First-principles data

SnSiO₄ (space group No. 82) was studied in MACE-MPA-0 (machine-learned potential), where its volume of the unit cell equals 223.1 Å³, its number of formula units Z equals 2 and its volume per atom equals 18.60 Å³.
Within DFT (r2SCAN), BN (space group P63/mmc) is found to have a volume of the conventional unit cell of 37.28 Å³ and a number of atoms in the cell of 4.
GeSbSe (space group No. 17) was studied in r²SCAN+D4, where its unit cell volume (Z = 4) equals 350.9 Å³ and its volume per atom equals 29.24 Å³.
MgZr3Zn4 (space group I4/mmm) was studied in DFT (r2SCAN), where its volume of the conventional unit cell equals 286.2 Å³ and its number of atoms in the cell equals 16.
Within hybrid DFT (HSE06), Ba₂TiSnO₆ (space group No. 225) is found to have a unit cell volume of 530.6 Å³, a number of atoms in the cell of 40 and a volume per atom of 13.26 Å³.
Ti₂NbCN₂ (space group No. 107) was studied in PET-OMAD-S (machine-learned potential), where its unit cell volume (12 atoms) equals 119.4 Å³ and its volume per atom equals 9.949 Å³.
Within DFT (r2SCAN), Zr2Nb2WRe (space group C2/m) is found to have a unit-cell volume of 228.3 Å³ and a number of formula units Z of 2.
Zn₃SnCd₆S₂Te₈ (space group No. 1) was studied in DFT (PBEsol), where its cell volume (Z = 1) equals 613.8 Å³.
Within PBEsol+D3, berndtite (SnS₂) (space group No. 164) is found to have a unit cell volume (Z = 1) of 65.14 Å³.
Within vdW-DF3-opt2, AgCuSb2Te2S2 (space group Pm) is found to have a cell volume V of 200.2 Å³ and a number of formula units Z of 1.
Rh2PtCoAl4 (space group R-3m) was studied in DFT (PBEsol), where its unit cell volume (hexagonal axes, Z = 3) equals 312.4 Å³.
Mo5TcGe6Si6 (space group Cmm2) was studied in DFT (r2SCAN), where its cell volume V (72 atoms) equals 1073 Å³ and its volume per atom equals 14.90 Å³.
Li₆AsBi (space group No. 187) was studied in HSEsol, where its volume of the conventional unit cell equals 143.6 Å³ and its number of formula units Z equals 1.
half-Heusler LiMgN was studied in r²SCAN+D3(BJ), where its conventional cell volume (12 atoms) equals 120.6 Å³ and its volume per atom equals 10.05 Å³.
HfSe₃ (space group No. 11) was studied in r²SCAN+rVV10, where its unit-cell volume (8 atoms) equals 188.9 Å³ and its volume per atom equals 23.61 Å³.
Within DFT-LDA, Cd₂SSe (space group No. 160) is found to have a volume of the unit cell (hexagonal axes, 24 atoms) of 622.4 Å³ and a volume per atom of 25.93 Å³.
Y₃As₂ (space group No. 166) was studied in DFT (PBEsol), where its unit cell volume (hexagonal axes) equals 403.5 Å³ and its number of formula units Z equals 3.
CdHgS₂ (space group No. 156) was studied in r²SCAN+D3(BJ), where its conventional cell volume equals 101.8 Å³, its number of atoms in the cell equals 4 and its volume per atom equals 25.45 Å³.
TiTaSb (space group I4/mmm) was studied in DFT (r2SCAN), where its volume of the unit cell equals 234.5 Å³ and its number of formula units Z equals 4.
Within DFT (r2SCAN), Sc₅BN₆ (space group No. 156) is found to have a cell volume V (12 atoms) of 158.8 Å³.
KSr₃NbO₆ (space group No. 167) was studied in DFT (r2SCAN), where its cell volume (hexagonal axes, Z = 6) equals 1009 Å³ and its volume per atom equals 15.29 Å³.
PdCrF₆ (space group No. 2) was studied in r²SCAN+U, where its cell volume V equals 95.76 Å³ and its number of formula units Z equals 1.
SrCaO2 (space group I41/amd) was studied in DFT (r2SCAN), where its volume of the conventional unit cell (16 atoms) equals 248.2 Å³.
Na₂RuNbO₆ (space group No. 14) was studied in DFT (r2SCAN), where its volume of the unit cell equals 225.2 Å³ and its number of atoms in the cell equals 20.